r2SCAN+rVV10 run on Sc4IrIn3 (space group P4/mmm) finished: volume of the conventional unit cell (Z = 1) = 165.4 Å³